DFT results

When NiMg14SrO16 in P4/mmm, tetragonal is calculated with r2SCAN+U, the electric field gradient Vzz at Sr is -14.0 ×10²¹ V/m², the asymmetry parameter of the electric field gradient at Sr is 0.00, the Sr NQCC (absolute value) is 103 MHz, the max. NQR freq. (Sr) is 17.2 MHz, the electric field gradient Vzz at Ni is 2.94 ×10²¹ V/m² and the asymmetry parameter of the electric field gradient at Ni is 0.00.
When Rh5Ru2V in Fmm2, orthorhombic is calculated with r²SCAN, the spectral reflectance R(λ) at 450 nm is 73 %, the spectral reflectance R(λ) at 550 nm is 72 %, the spectral reflectance R(λ) at 633 nm is 72 % and the spectral reflectance R(λ) at 650 nm is 72 %.
We ran r²SCAN on ScBaBS4 in P21/m, monoclinic and found that its ΔHf is -1.7 eV/atom.
When melt-quenched amorphous As28Ge17Se55 is calculated with r2SCAN+rVV10 (remark: a learned potential made the glass; its conductivities tend to be high), the Cahill-Pohl lower limit to the thermal conductivity at 300 K is 0.27 W/m-K, the high-temperature k_min from the Cahill model is 0.28 W/m-K, the longitudinal sound velocity vl is 2.25 km/s and the transverse sound speed cT is 1.23 km/s.
We ran HSE06 on Pd2BiTe2 in P63/mmc, hexagonal and found that its computed band-gap energy (incl. SOC) is 0.00 eV.
When AlGaNP in R3m, rhombohedral (+1% biaxial strain in the (0001) plane) is calculated with BLYP+D3(BJ), the strain-induced change in total energy is 2.001 meV atom⁻¹ and the average in-plane stress (tensile positive) is 1.958 GPa.
We ran r²SCAN on CrLa2O6 in C2/c, monoclinic and found that its C44 is 64.7 GPa, its C55 is 38.9 GPa, its C66 is 32.3 GPa, its C15 is -13.2 GPa, its C25 is 7.9 GPa and its C35 is 7.9 GPa.
We ran PBEsol+DMFT on SnZnCu2O4 in Pmm2, orthorhombic and found that its maximum PM-phase persistent d-shell moment is 0.842 μ_B and its largest equal-time local magnetic moment of any d shell is 0.939 μ_B.
When Sr2Mn2OSe2F2 in I4/mmm (at 300 K) is calculated with r²SCAN, the median velocity of phonons carrying heat along the best-conducting direction is 1.7 km/s and the median τph (heat carriers, highest-κ direction) is 1.9 ps.
We ran r2SCAN+U on CrSc3Na4O8 in R-3m, rhombohedral and found that its net magnetization is 0.0 Bohr magnetons per atom.
We ran r2SCAN+rVV10 on SnZn2S2Cl4 in P42/nmc, tetragonal and found that its calculated density is 3.43 g/cm³ and its cohesive energy Ec is 3.11 eV/atom.
When ZnNi3Sc2 in P63/mmc, hexagonal is calculated with r²SCAN (remark: metallic, and in good metals electrons carry most of the heat), the bulk/shear modulus ratio is 2.39, the longitudinal wave speed cL is 5.73 km/s, the transverse sound velocity is 2.97 km/s, the vm is 3.32 km/s, the characteristic Debye temperature Θ is 410 K and the minimum lattice thermal conductivity κ_min is 1.1 W/m-K.
When Cu(NH3)2CO3 in P21/c, monoclinic is calculated with r2SCAN+U+rVV10, the ΔHf is -0.8 eV/atom.
We ran r²SCAN on AlFe5Ti4 in P4/mmm, tetragonal and found that its unscreened Drude plasma frequency ħω_p is 3.58 eV, its smallest eigenvalue of the unscreened plasma frequency tensor is 2.27 eV, its lowest-energy plasmon is 16.82 eV, its solar absorptance at zero transmittance is 45 %, its visible light transmittance of a 10 nm film is 12 % and its width of the hyperbolic frequency range is 0.00 eV.
We ran r²SCAN on Ga4Pu in Imma, orthorhombic and found that its Pu 6d PDOS at EF (states/eV/Pu atom) is 0.26, its Pu 5f PDOS at EF (states/eV/Pu atom) is 1.33, its Ga 4s PDOS at EF (states/eV/Ga atom) is 0.036 and its Ga 4p PDOS at EF (states/eV/Ga atom) is 0.15.
We ran r²SCAN on Rh4Ni in R-3m, rhombohedral (remark: metallic, and in good metals electrons carry most of the heat) and found that its bulk/shear modulus ratio is 1.79, its longitudinal wave speed cL is 6.23 km/s, its transverse sound velocity is 3.52 km/s, its vm is 3.92 km/s, its characteristic Debye temperature Θ is 493 K and its minimum lattice thermal conductivity κ_min is 1.3 W/m-K.